First-principles data

* As1 I1 Sr2 [R-3m, rhombohedral]: HSEsol cell volume (hexagonal axes, 12 atoms) 419.5 Å³, volume per atom 34.96 Å³
* N2 Nb1 Ta1 [P-6, hexagonal]: RPBE cell volume 141.5 Å³, number of formula units Z 3
* Bi1 La2 O2 [P2₁/c, monoclinic]: r2SCAN meta-GGA cell volume 477.8 Å³, number of formula units Z 4
* rhombohedral S [R-3]: DFT-LDA cell volume (hexagonal axes, 18 atoms) 365.8 Å³
* β-NbH: r2SCAN meta-GGA cell volume (Z = 4) 83.04 Å³
* Al1 Ga1 Gd1 [Imm2, orthorhombic]: r2SCAN meta-GGA cell volume (Z = 4) 250.2 Å³
* Mo1 Si6 V1 W1 [Fmm2, orthorhombic]: DFT (PBEsol) cell volume (Z = 4) 470.7 Å³
* C1 Te2 [Pnma, orthorhombic]: PET-OMat-S+D3(BJ) (machine-learned potential) cell volume (Z = 4) 382.2 Å³
* rhombohedral LaNiO₃: r2SCAN meta-GGA cell volume (hexagonal axes) 337.8 Å³, number of formula units Z 6
* CaPbO3 [Pnma]: r2SCAN meta-GGA cell volume (20 atoms) 273.6 Å³
* Cl1 Li4 N1 [R-3m, rhombohedral]: PET-OMat-S (machine-learned potential) cell volume (hexagonal axes) 228.3 Å³, number of formula units Z 3
* MgMnAl2O6 [R-3]: r2SCAN meta-GGA cell volume (hexagonal axes) 537.6 Å³, number of formula units Z 6
* Re1 Si1 [Pm-3m, cubic]: DFT (PBE) cell volume (Z = 1) 26.66 Å³
* In4 Pd1 Y5 [P4/mmm, tetragonal]: r2SCAN meta-GGA cell volume (Z = 1) 254.6 Å³
* In1 Ir1 Mg1 Rh1 [F-43m, cubic]: r2SCAN meta-GGA cell volume (Z = 4) 250.6 Å³
* Cd2 Se1 Te1 [R3m, rhombohedral]: SevenNet-0 (machine-learned potential) cell volume (hexagonal axes, 12 atoms) 397.6 Å³